{"formula": "WAl₆O₁₂", "sg": "R3̄", "xc": "DFT-HSE06", "net magnetic moment [μB/formula unit]": 0.00}
{"formula": "Cu27Se20", "sg": "R3m", "xc": "r2SCAN+rVV10", "net magnetic moment [μB/formula unit]": 0.00}
{"formula": "Sn₄Mg₄Ca₃", "sg": "Immm", "xc": "r2SCAN+rVV10", "net magnetic moment [μB/formula unit]": 0.00}
{"formula": "CdAg₂GeO₄", "sg": "I4̄", "xc": "DFT-r2SCAN", "net magnetic moment [μB/formula unit]": 0.00}
{"formula": "InAgCoLa₂", "sg": "P4/mmm", "xc": "DFT-r2SCAN", "net magnetic moment [μB/formula unit]": 0.00}
{"formula": "Sn₃Co₂Cs₂O₁₀", "sg": "C2/m", "xc": "DFT-r2SCAN", "net magnetic moment [μB/formula unit]": 0.00}
{"formula": "calcium nitride fluoride", "sg": "R3̄m", "xc": "DFT-r2SCAN", "net magnetic moment [μB/formula unit]": 0.00}
{"formula": "Cu₄Ba₂Li₅", "sg": "R3m", "xc": "DFT-r2SCAN", "net magnetic moment [μB/formula unit]": 0.91}